{"formula": "Cr2IrAl2B2", "sg": "Cmmm", "xc": "DFT (r2SCAN)", "site-projected magnetic moment of Cr [μ_B]": 0.42}
{"formula": "RbCoNp2S4", "sg": "Cmcm", "xc": "DFT (r2SCAN)", "site-projected magnetic moment of Co [μ_B]": -1.83, "site-projected magnetic moment of Np [μ_B]": 3.61}
{"formula": "Sc2VInC", "sg": "P4/mmm", "xc": "DFT (r2SCAN)", "site-projected magnetic moment of V [μ_B]": 1.43, "site-projected magnetic moment of In [μ_B]": -0.10, "site-projected magnetic moment of C [μ_B]": -0.15}
{"formula": "Yb2RhIrO6", "sg": "C2/m", "xc": "DFT (r2SCAN)", "site-projected magnetic moment of Yb [μ_B]": 0.74, "site-projected magnetic moment of Rh [μ_B]": 0.04, "site-projected magnetic moment of Ir [μ_B]": 0.20}
{"formula": "Co3Si", "sg": "Pmmn", "xc": "DFT (r2SCAN)", "site-projected magnetic moment of Si [μ_B]": -0.07}
{"formula": "HfFePd6", "sg": "P4/mmm", "xc": "DFT (r2SCAN)", "site-projected magnetic moment of Fe [μ_B]": 3.66}
{"formula": "Na4Np3PuTe8", "sg": "R-3m", "xc": "r2SCAN+rVV10", "site-projected magnetic moment of Np [μ_B]": 3.84, "site-projected magnetic moment of Pu [μ_B]": 5.01}
{"formula": "TiFe2Pd9", "sg": "P4/mmm", "xc": "DFT (r2SCAN)", "site-projected magnetic moment of Fe [μ_B]": 3.62}
{"formula": "RbNaNpCl5", "sg": "C2/c", "xc": "r2SCAN+U", "site-projected magnetic moment of Np [μ_B]": 3.70}
{"formula": "Hf3MnNi12", "sg": "P4/mmm", "xc": "DFT (r2SCAN)", "site-projected magnetic moment of Mn [μ_B]": 3.72}
{"formula": "Sr2ZnSbO6", "sg": "R-3", "xc": "DFT (r2SCAN)", "site-projected magnetic moment of Zn [μ_B]": 0.09, "site-projected magnetic moment of O [μ_B]": 0.15}
{"formula": "TiNi2Pt8", "sg": "C2/m", "xc": "DFT (r2SCAN)", "site-projected magnetic moment of Ti [μ_B]": -0.13, "site-projected magnetic moment of Ni [μ_B]": 0.92}
{"formula": "In8IrO8", "sg": "Fm-3m", "xc": "DFT (r2SCAN)", "site-projected magnetic moment of Ir [μ_B]": -0.05, "site-projected magnetic moment of O [μ_B]": 0.05}
{"formula": "Fe4Rh3Pd2", "sg": "C2/m", "xc": "DFT (r2SCAN)", "site-projected magnetic moment of Pd [μ_B]": 0.39}
{"formula": "Y3FeCo6Ni2", "sg": "R-3m", "xc": "DFT (r2SCAN)", "site-projected magnetic moment of Fe [μ_B]": 2.79, "site-projected magnetic moment of Co [μ_B]": 1.72, "site-projected magnetic moment of Ni [μ_B]": 0.51}
{"formula": "K2NaCu2Cl6", "sg": "C2/m", "xc": "r2SCAN+U+rVV10", "site-projected magnetic moment of Cu [μ_B]": 0.30}
{"formula": "Na2LiMnBr6", "sg": "P1", "xc": "r2SCAN+U+rVV10", "site-projected magnetic moment of Mn [μ_B]": 4.06}
{"formula": "Nb2NiGe", "sg": "P21/m", "xc": "DFT (r2SCAN)", "site-projected magnetic moment of Ni [μ_B]": 0.24}
{"formula": "Rb2NaHgF6", "sg": "I4/mmm", "xc": "DFT (r2SCAN)", "site-projected magnetic moment of Hg [μ_B]": 0.34}
{"formula": "Li2ScNpF8", "sg": "C2", "xc": "DFT (r2SCAN)", "site-projected magnetic moment of Np [μ_B]": 3.45}
{"formula": "Ti4NbCo5", "sg": "P4/mmm", "xc": "DFT (r2SCAN)", "site-projected magnetic moment of Nb [μ_B]": 0.29}
{"formula": "Ca2NiZn2P3", "sg": "P63/mmc", "xc": "DFT (r2SCAN)", "site-projected magnetic moment of Ni [μ_B]": 0.25}
{"formula": "NaBaMnCl6", "sg": "C2", "xc": "r2SCAN+U+rVV10", "site-projected magnetic moment of Mn [μ_B]": 3.78}
{"formula": "Sr3RhTiO7", "sg": "I4mm", "xc": "DFT (r2SCAN)", "site-projected magnetic moment of Rh [μ_B]": 0.58}